Computed values

| Compound | Space group | Theory | Result |
|---|---|---|---|
| TiCo2Al | P4/mmm | PBEsol | net magnetic moment per f.u. 0.44 μB |
| MgAuSb | F-43m | r2SCAN+rVV10 | total spin moment per formula unit 0.00 μB |
| Tl2Ag2PaSe4 | C2/m | r2SCAN+rVV10 | total magnetic moment per formula unit 0.00 μB |
| La2TiO4S | P4/nmm | r2SCANh | total spin moment 0.00 μB/formula unit |